DFT results

Q: What does r2SCAN meta-GGA give for Mg3Te2S (Cc) (at 0.5 gigapascals)?
A: The lattice constant a is 7.547 Å, the lattice constant b is 13.11 Å, the lattice constant c is 7.513 Å, the density is 3.407 g/cm³, the mean distance to the nearest neighbour is 2.568 Å and the shortest distance from Te to its first shell of neighbours is 2.767 Å.

Q: What does r2SCAN meta-GGA give for a Sn_Bi center (site 1 of 2) in rhombohedral BaBiO3 (1-in-6 replacement)?
A: The lattice constant a is 6.135 Å, the lattice constant c is 14.90 Å, the mean distance from the doped site to its 6 nearest neighbours is 2.081 Å and the change in volume per atom is -2.315 %.